{"compound": "magnesium cyanamide", "space_group": "No. 166", "system": "temperature: 300", "method": "HSE06", "lattice thermal conductivity along c at 300 K by the Boltzmann equation in HSE06 [W/(m K)]": 25.84}
{"compound": "Cu₂MgHfO₄", "space_group": "No. 12", "system": "temperature: 300", "method": "HSE06", "lattice thermal conductivity along c at 300 K by the Boltzmann equation in HSE06 [W/(m K)]": 7.05}